Q: What does r2SCAN with spin–orbit coupling give for positive charge carriers (holes) in eitelite Na$_2$Mg(CO$_3$)$_2$ (remark: The holes are so heavy that they may hop rather than move in bands, which the calculation assumes)?
A: The Seebeck coefficient at 600 K (doping 1e+18 per cm³) is 864 μV/K, the Seebeck coefficient at 600 K (doping 1e+19 per cm³) is 666 μV/K, the Seebeck coefficient at 600 K (doping 1e+20 per cm³) is 468 μV/K and the Seebeck coefficient at 600 K (doping 1e+21 per cm³) is 268 μV/K.

Task: estimate the HSE06 with spin–orbit coupling result for positive charge carriers (holes) in Zn$_3$Al$_2$Se$_6$ (R3).
Answer: Seebeck coefficient at 600 K (doping 1e+18 per cm³) 644 μV/K, Seebeck coefficient at 600 K (doping 1e+19 per cm³) 446 μV/K, Seebeck coefficient at 600 K (doping 1e+20 per cm³) 254 μV/K and Seebeck coefficient at 600 K (doping 1e+21 per cm³) 98 μV/K

Q: What does r2SCAN with spin–orbit coupling give for n-type conduction in LaYO$_3$ (P2$_1$/m)?
A: The Seebeck coefficient at 600 K (doping 1e+18 per cm³) is -530 μV/K, the Seebeck coefficient at 600 K (doping 1e+19 per cm³) is -334 μV/K, the Seebeck coefficient at 600 K (doping 1e+20 per cm³) is -152 μV/K and the Seebeck coefficient at 600 K (doping 1e+21 per cm³) is -40 μV/K.

Task: estimate the HSE06 with spin–orbit coupling result for positive charge carriers (holes) in ScAl$_3$N$_4$ (Cm).
Answer: Seebeck coefficient at 600 K (doping 1e+18 per cm³) 838 μV/K, Seebeck coefficient at 600 K (doping 1e+19 per cm³) 640 μV/K, Seebeck coefficient at 600 K (doping 1e+20 per cm³) 441 μV/K and Seebeck coefficient at 600 K (doping 1e+21 per cm³) 244 μV/K

Task: estimate the HSE06 with spin–orbit coupling result for positive charge carriers (holes) in Ba$_2$GaSbO (P2$_1$/m).
Answer: Seebeck coefficient at 600 K (doping 1e+18 per cm³) 423 μV/K, Seebeck coefficient at 600 K (doping 1e+19 per cm³) 394 μV/K, Seebeck coefficient at 600 K (doping 1e+20 per cm³) 204 μV/K and Seebeck coefficient at 600 K (doping 1e+21 per cm³) 48 μV/K

Task: estimate the HSE06 with spin–orbit coupling result for positive charge carriers (holes) in PbZrO$_3$ (Imma).
Answer: Seebeck coefficient at 600 K (doping 1e+18 per cm³) 622 μV/K, Seebeck coefficient at 600 K (doping 1e+19 per cm³) 425 μV/K, Seebeck coefficient at 600 K (doping 1e+20 per cm³) 237 μV/K and Seebeck coefficient at 600 K (doping 1e+21 per cm³) 95 μV/K

Q: What does r2SCAN with spin–orbit coupling give for positive charge carriers (holes) in AlPS$_4$ (I222)?
A: The Seebeck coefficient at 600 K (doping 1e+18 per cm³) is 728 μV/K, the Seebeck coefficient at 600 K (doping 1e+19 per cm³) is 529 μV/K, the Seebeck coefficient at 600 K (doping 1e+20 per cm³) is 332 μV/K and the Seebeck coefficient at 600 K (doping 1e+21 per cm³) is 146 μV/K.

Q: What does r2SCAN with spin–orbit coupling give for positive charge carriers (holes) in RbF·H$_2$O (Pnma) (remark: The holes are so heavy that they may hop rather than move in bands, which the calculation assumes)?
A: The Seebeck coefficient at 600 K (doping 1e+18 per cm³) is 863 μV/K, the Seebeck coefficient at 600 K (doping 1e+19 per cm³) is 665 μV/K, the Seebeck coefficient at 600 K (doping 1e+20 per cm³) is 466 μV/K and the Seebeck coefficient at 600 K (doping 1e+21 per cm³) is 267 μV/K.

Q: What does r2SCAN with spin–orbit coupling give for n-type conduction in KPO$_2$F$_2$ (Pnma)?
A: The Seebeck coefficient at 600 K (doping 1e+18 per cm³) is -511 μV/K, the Seebeck coefficient at 600 K (doping 1e+19 per cm³) is -314 μV/K and the Seebeck coefficient at 600 K (doping 1e+20 per cm³) is -136 μV/K.

Task: estimate the HSE06 with spin–orbit coupling result for holes in AlGeSe (R-3m).
Answer: Seebeck coefficient at 600 K (doping 1e+18 per cm³) 483 μV/K, Seebeck coefficient at 600 K (doping 1e+19 per cm³) 288 μV/K and Seebeck coefficient at 600 K (doping 1e+20 per cm³) 128 μV/K

Task: estimate the r2SCAN with spin–orbit coupling result for positive charge carriers (holes) in CdAl$_4$O$_7$ (C2/c).
Answer: Seebeck coefficient at 600 K (doping 1e+18 per cm³) 721 μV/K, Seebeck coefficient at 600 K (doping 1e+19 per cm³) 522 μV/K, Seebeck coefficient at 600 K (doping 1e+20 per cm³) 323 μV/K and Seebeck coefficient at 600 K (doping 1e+21 per cm³) 111 μV/K

Q: What does HSE06 with spin–orbit coupling give for electrons in alpha-Ca(BH4)2 (Fddd)?
A: The Seebeck coefficient at 600 K (doping 1e+18 per cm³) is -532 μV/K, the Seebeck coefficient at 600 K (doping 1e+19 per cm³) is -336 μV/K, the Seebeck coefficient at 600 K (doping 1e+20 per cm³) is -154 μV/K and the Seebeck coefficient at 600 K (doping 1e+21 per cm³) is -41 μV/K.

Task: estimate the HSE06 with spin–orbit coupling result for electrons in Cu2ZnO4 (I41/amd).
Answer: Seebeck coefficient at 600 K (doping 1e+18 per cm³) -752 μV/K, Seebeck coefficient at 600 K (doping 1e+19 per cm³) -554 μV/K, Seebeck coefficient at 600 K (doping 1e+20 per cm³) -356 μV/K and Seebeck coefficient at 600 K (doping 1e+21 per cm³) -164 μV/K

Task: estimate the r2SCAN with spin–orbit coupling result for positive charge carriers (holes) in CaGe$_3$S$_4$ (Cmcm) (remark: The undoped crystal's own electrons and holes change the coefficient by 10 μV/K or more up to 10¹⁸ per cm³ at 900 K, and the second set's often at heavier doping and lower temperature too. Those values hang on the gap, and on giving electrons and holes the same relaxation time. r2SCAN usually makes a gap too narrow. HSE06 gives these bands a gap of 1.10 eV).
Answer: Seebeck coefficient at 600 K (doping 1e+18 per cm³) 399 μV/K, Seebeck coefficient at 600 K (doping 1e+19 per cm³) 209 μV/K and Seebeck coefficient at 600 K (doping 1e+20 per cm³) 73 μV/K

Task: estimate the HSE06 with spin–orbit coupling result for positive charge carriers (holes) in AgHfVO$_5$ (C2/c) (remark: The holes are so heavy that they may hop rather than move in bands, which the calculation assumes).
Answer: Seebeck coefficient at 600 K (doping 1e+18 per cm³) 798 μV/K, Seebeck coefficient at 600 K (doping 1e+19 per cm³) 600 μV/K, Seebeck coefficient at 600 K (doping 1e+20 per cm³) 401 μV/K and Seebeck coefficient at 600 K (doping 1e+21 per cm³) 200 μV/K

Q: What does r2SCAN with spin–orbit coupling give for positive charge carriers (holes) in KAlH$_4$P$_4$O$_{14}$ (P$\bar{1}$)?
A: The Seebeck coefficient at 600 K (doping 1e+18 per cm³) is 786 μV/K, the Seebeck coefficient at 600 K (doping 1e+19 per cm³) is 588 μV/K, the Seebeck coefficient at 600 K (doping 1e+20 per cm³) is 389 μV/K and the Seebeck coefficient at 600 K (doping 1e+21 per cm³) is 187 μV/K.

Q: What does HSE06 with spin–orbit coupling give for positive charge carriers (holes) in MgHgZn$_2$Se$_4$ (I$\bar{4}$2m)?
A: The Seebeck coefficient at 600 K (doping 1e+18 per cm³) is 619 μV/K, the Seebeck coefficient at 600 K (doping 1e+19 per cm³) is 422 μV/K, the Seebeck coefficient at 600 K (doping 1e+20 per cm³) is 238 μV/K and the Seebeck coefficient at 600 K (doping 1e+21 per cm³) is 99 μV/K.

Q: What does r2SCAN with spin–orbit coupling give for positive charge carriers (holes) in W$_3$MoTe$_2$Se$_6$ (P$\bar{6}$m2) (remark: The undoped crystal's own electrons and holes change the coefficient by 10 μV/K or more up to 10¹⁸ per cm³ at 600 K and up to 10¹⁹ at 900 K, and the second set's often at heavier doping and lower temperature too. Those values, of which some even have their sign reversed, hang on the gap, and on giving electrons and holes the same relaxation time. r2SCAN usually makes a gap too narrow. HSE06 gives these bands a gap of 1.08 eV)?
A: The Seebeck coefficient at 600 K (doping 1e+18 per cm³) is 622 μV/K, the Seebeck coefficient at 600 K (doping 1e+19 per cm³) is 457 μV/K, the Seebeck coefficient at 600 K (doping 1e+20 per cm³) is 258 μV/K and the Seebeck coefficient at 600 K (doping 1e+21 per cm³) is 73 μV/K.

Q: What does r2SCAN with spin–orbit coupling give for n-type conduction in Cd$_3$BeS$_4$ (I$\bar{4}$2m)?
A: The Seebeck coefficient at 600 K (doping 1e+18 per cm³) is -384 μV/K, the Seebeck coefficient at 600 K (doping 1e+19 per cm³) is -197 μV/K and the Seebeck coefficient at 600 K (doping 1e+20 per cm³) is -64 μV/K.

Q: What does HSE06 with spin–orbit coupling give for positive charge carriers (holes) in HgCd$_3$S$_4$ (Pmn2$_1$)?
A: The Seebeck coefficient at 600 K (doping 1e+18 per cm³) is 666 μV/K, the Seebeck coefficient at 600 K (doping 1e+19 per cm³) is 468 μV/K, the Seebeck coefficient at 600 K (doping 1e+20 per cm³) is 276 μV/K and the Seebeck coefficient at 600 K (doping 1e+21 per cm³) is 111 μV/K.

Q: What does r2SCAN with spin–orbit coupling give for electrons in kesterite Ag2ZnGeS4 (I-4)?
A: The Seebeck coefficient at 600 K (doping 1e+18 per cm³) is -374 μV/K, the Seebeck coefficient at 600 K (doping 1e+19 per cm³) is -188 μV/K and the Seebeck coefficient at 600 K (doping 1e+20 per cm³) is -62 μV/K.

Task: estimate the r2SCAN with spin–orbit coupling result for positive charge carriers (holes) in C$_6$H$_4$BrCu$_2$N$_5$ (Cc) (remark: The undoped crystal's own electrons and holes change the coefficient by 10 μV/K or more up to 10¹⁸ per cm³ at 900 K, and the second set's often at heavier doping and lower temperature too. Those values hang on the gap, and on giving electrons and holes the same relaxation time. r2SCAN usually makes a gap too narrow).
Answer: Seebeck coefficient at 600 K (doping 1e+18 per cm³) 741 μV/K, Seebeck coefficient at 600 K (doping 1e+19 per cm³) 542 μV/K, Seebeck coefficient at 600 K (doping 1e+20 per cm³) 344 μV/K and Seebeck coefficient at 600 K (doping 1e+21 per cm³) 150 μV/K

Task: estimate the r2SCAN with spin–orbit coupling result for positive charge carriers (holes) in Ba$_2$InAlO$_5$ (P6$_3$/mmc).
Answer: Seebeck coefficient at 600 K (doping 1e+18 per cm³) 794 μV/K, Seebeck coefficient at 600 K (doping 1e+19 per cm³) 596 μV/K, Seebeck coefficient at 600 K (doping 1e+20 per cm³) 398 μV/K and Seebeck coefficient at 600 K (doping 1e+21 per cm³) 198 μV/K

Task: estimate the r2SCAN with spin–orbit coupling result for n-type conduction in BaNi$_2$S$_4$ (P2$_1$/m) (remark: The undoped crystal's own electrons and holes change the coefficient by 10 μV/K or more up to 10¹⁸ per cm³ at 600 K and up to 10¹⁹ at 900 K, and the second set's often at heavier doping and lower temperature too. Those values hang on the gap, and on giving electrons and holes the same relaxation time. r2SCAN usually makes a gap too narrow. HSE06 gives these bands a gap of 1.95 eV).
Answer: Seebeck coefficient at 600 K (doping 1e+18 per cm³) -650 μV/K, Seebeck coefficient at 600 K (doping 1e+19 per cm³) -485 μV/K, Seebeck coefficient at 600 K (doping 1e+20 per cm³) -289 μV/K and Seebeck coefficient at 600 K (doping 1e+21 per cm³) -104 μV/K

Task: estimate the r2SCAN with spin–orbit coupling result for positive charge carriers (holes) in Sr$_2$Pd$_3$P$_3$ (Immm) (remark: The undoped crystal's own electrons and holes change the coefficient by 10 μV/K or more up to 10²¹ per cm³ at 300 K, up to 10²¹ at 600 K and up to 10²¹ at 900 K, and the second set's often at heavier doping and lower temperature too. Those values, of which some even have their sign reversed, hang on the overlap, and on giving electrons and holes the same relaxation time. r2SCAN can close a real gap).
Answer: Seebeck coefficient at 600 K (doping 1e+19 per cm³) 0 μV/K and Seebeck coefficient at 600 K (doping 1e+21 per cm³) 0 μV/K

Q: What does r2SCAN with spin–orbit coupling give for n-type conduction in MgZnTe$_2$ (Pmn2$_1$)?
A: The Seebeck coefficient at 600 K (doping 1e+18 per cm³) is -361 μV/K, the Seebeck coefficient at 600 K (doping 1e+19 per cm³) is -181 μV/K and the Seebeck coefficient at 600 K (doping 1e+20 per cm³) is -110 μV/K.

Task: estimate the r2SCAN with spin–orbit coupling result for positive charge carriers (holes) in Sb$_2$Te$_3$ (C2/m) (remark: The undoped crystal's own electrons and holes change the coefficient by 10 μV/K or more up to 10¹⁹ per cm³ at 600 K and up to 10²⁰ at 900 K, and the second set's often at heavier doping and lower temperature too. Those values, of which some even have their sign reversed, hang on the gap, and on giving electrons and holes the same relaxation time. r2SCAN usually makes a gap too narrow. HSE06 gives these bands a gap of 0.38 eV).
Answer: Seebeck coefficient at 600 K (doping 1e+18 per cm³) 24 μV/K, Seebeck coefficient at 600 K (doping 1e+19 per cm³) 266 μV/K, Seebeck coefficient at 600 K (doping 1e+20 per cm³) 178 μV/K and Seebeck coefficient at 600 K (doping 1e+21 per cm³) 66 μV/K

Task: estimate the r2SCAN with spin–orbit coupling result for n-type conduction in Co$_2$PdNb$_4$Se$_{12}$ (C2/m) (remark: The undoped crystal's own electrons and holes change the coefficient by 10 μV/K or more up to 10²⁰ per cm³ at 300 K, up to 10²⁰ at 600 K and up to 10²⁰ at 900 K, and the second set's often at heavier doping and lower temperature too. Those values hang on the overlap, and on giving electrons and holes the same relaxation time. r2SCAN can close a real gap).
Answer: Seebeck coefficient at 600 K (doping 1e+21 per cm³) -40 μV/K

Q: What does r2SCAN with spin–orbit coupling give for positive charge carriers (holes) in Tb$_2$O$_2$S (P$\bar{3}$m1)?
A: The Seebeck coefficient at 600 K (doping 1e+18 per cm³) is 675 μV/K, the Seebeck coefficient at 600 K (doping 1e+19 per cm³) is 477 μV/K, the Seebeck coefficient at 600 K (doping 1e+20 per cm³) is 284 μV/K and the Seebeck coefficient at 600 K (doping 1e+21 per cm³) is 114 μV/K.

Q: What does r2SCAN with spin–orbit coupling give for positive charge carriers (holes) in Bi$_2$MgSe$_4$ (R$\bar{3}$m) (remark: The undoped crystal's own electrons and holes change the coefficient by 10 μV/K or more up to 10¹⁸ per cm³ at 600 K and up to 10¹⁹ at 900 K, and the second set's often at heavier doping and lower temperature too. Those values, of which some even have their sign reversed, hang on the gap, and on giving electrons and holes the same relaxation time. r2SCAN usually makes a gap too narrow. HSE06 gives these bands a gap of 0.51 eV)?
A: The Seebeck coefficient at 600 K (doping 1e+18 per cm³) is 293 μV/K, the Seebeck coefficient at 600 K (doping 1e+19 per cm³) is 291 μV/K and the Seebeck coefficient at 600 K (doping 1e+20 per cm³) is 134 μV/K.

Task: estimate the HSE06 with spin–orbit coupling result for positive charge carriers (holes) in rutile ZnF$_2$ (P4$_2$/mnm).
Answer: Seebeck coefficient at 600 K (doping 1e+18 per cm³) 884 μV/K, Seebeck coefficient at 600 K (doping 1e+19 per cm³) 686 μV/K, Seebeck coefficient at 600 K (doping 1e+20 per cm³) 487 μV/K and Seebeck coefficient at 600 K (doping 1e+21 per cm³) 289 μV/K

Q: What does r2SCAN with spin–orbit coupling give for holes in SrZnOSe (P63mc)?
A: The Seebeck coefficient at 600 K (doping 1e+18 per cm³) is 585 μV/K, the Seebeck coefficient at 600 K (doping 1e+19 per cm³) is 390 μV/K, the Seebeck coefficient at 600 K (doping 1e+20 per cm³) is 215 μV/K and the Seebeck coefficient at 600 K (doping 1e+21 per cm³) is 93 μV/K.